First-principles data

PBEsol predicts that MgSnPAs (space group Cc, monoclinic) has a cell volume of 418.0 Å³, a number of formula units Z of 4 and a volume per atom of 26.12 Å³.
PBEsol predicts that VNi2 (space group Cmcm, orthorhombic) has a volume of the unit cell (Z = 4) of 133.0 Å³.
PBEsol gives Pb2NbO4 (space group I4/mmm) (remark: doubtful: two programs disagree under PBEsol) a unit cell volume of 208.4 Å³ and a number of atoms in the cell of 14.
r2SCAN+rVV10 gives GeWO5 (space group P21/c, monoclinic) a cell volume V (Z = 4) of 299.9 Å³.
r2SCAN+rVV10 gives GdTeCl (space group P4/nmm, tetragonal) a unit-cell volume (Z = 2) of 154.1 Å³.
r2SCAN+U predicts that Bi2CuO4 (space group I4/mmm) has a conventional cell volume (14 atoms) of 192.2 Å³.
PET-OMat-S (machine-learned potential) gives InAl3As4 (space group Pmm2, orthorhombic) a volume of the conventional unit cell of 199.1 Å³ and a number of formula units Z of 1.
r2SCAN+rVV10 predicts that AgMnBr4 (space group P21/c) has a conventional cell volume of 320.0 Å³ and a number of atoms in the cell of 12.
r2SCAN+rVV10 predicts that AuTlO2 (space group R-3m, rhombohedral) has a unit-cell volume (hexagonal axes) of 171.9 Å³ and a number of atoms in the cell of 12.
r2SCAN+rVV10 gives indium monoiodide (InI) (space group Cmcm, orthorhombic) a unit cell volume (8 atoms) of 288.0 Å³.
PET-OMat-S (machine-learned potential) gives Ni6Zn8Ga (space group R-3) a unit cell volume (hexagonal axes, Z = 3) of 630.6 Å³.
r2SCAN gives GaAl3As4 (space group P3m1, trigonal) a unit-cell volume (8 atoms) of 182.9 Å³.
MACE-MPA-0 (machine-learned potential) gives CaCrMoO6 (space group P312, trigonal) a conventional cell volume (Z = 1) of 116.7 Å³.
PBEsol gives Sr5CaMg2Ag4 (space group I4/mmm, tetragonal) a cell volume of 715.1 Å³, a number of atoms in the cell of 24 and a volume per atom of 29.79 Å³.
r2SCAN predicts that Au2InO4 (space group I41/a, tetragonal) has a cell volume (Z = 4) of 345.9 Å³.
r2SCAN gives PtSbS (space group P213, cubic) a volume of the unit cell of 243.6 Å³ and a number of formula units Z of 4.
PET-OMat-S (machine-learned potential) predicts that ScVH2 (space group Pmmm, orthorhombic) has a unit cell volume (4 atoms) of 41.48 Å³ and a volume per atom of 10.37 Å³.
r2SCAN gives Cu2InGaTe4 (space group I-42m) a volume of the conventional unit cell of 460.5 Å³ and a number of formula units Z of 2.
HSEsol gives Ag4PbSnTe4 (space group P4mm) a unit cell volume (10 atoms) of 259.2 Å³ and a volume per atom of 25.92 Å³.
SevenNet-0 (machine-learned potential) gives KGdTe2 (space group R-3m, rhombohedral) a cell volume (hexagonal axes) of 445.9 Å³ and a number of formula units Z of 3.
r2SCAN predicts that Na2FeS2 (space group Ibam, orthorhombic) has a cell volume V (20 atoms) of 406.6 Å³.
rev-vdW-DF2 predicts that arsenic(V) fluoride (AsF5) (space group P63/mmc, hexagonal) has a volume of the conventional unit cell (12 atoms) of 181.3 Å³.
SevenNet-l3i5 (machine-learned potential) predicts that Hf3Ti5N8 (space group P4/mmm, tetragonal) has a unit cell volume of 168.0 Å³ and a number of atoms in the cell of 16.
HSE06 gives Be5BCN3 (space group P-6m2, hexagonal) a volume of the unit cell of 67.40 Å³ and a number of atoms in the cell of 10.
r2SCAN gives HgZn2STe2 (space group P3m1, trigonal) a unit cell volume of 165.0 Å³ and a number of atoms in the cell of 6.
PBEsol predicts that BiSb3Te6 (space group Cm, monoclinic) has a cell volume V of 627.4 Å³ and a number of atoms in the cell of 20.
PBEsol predicts that Mg3ZnAl2P2N8 (space group P1, triclinic) has a cell volume V (16 atoms) of 170.8 Å³.
r2SCAN+rVV10 predicts that scandium monoarsenide (ScAs) (space group P63/mmc, hexagonal) has a volume of the unit cell of 99.52 Å³, a number of formula units Z of 2 and a volume per atom of 24.88 Å³.
r2SCAN predicts that SrPt2As2 (space group I4/mmm, tetragonal) has a conventional cell volume (10 atoms) of 205.8 Å³.
MACE-MPA-0 (machine-learned potential) predicts that PdMn (space group P4/mmm, tetragonal) (remark: not the ground state; doubtful: it relaxed to a cell whose proportions differ from the given one's by over 8%) has a cell volume V (2 atoms) of 30.39 Å³ and a volume per atom of 15.20 Å³.
PET-OMAD-S (machine-learned potential) gives Y4N3 (space group I4/mmm, tetragonal) a volume of the unit cell (14 atoms) of 231.6 Å³.
r2SCAN predicts that half-Heusler GdNiBi has a conventional cell volume (Z = 4) of 273.6 Å³.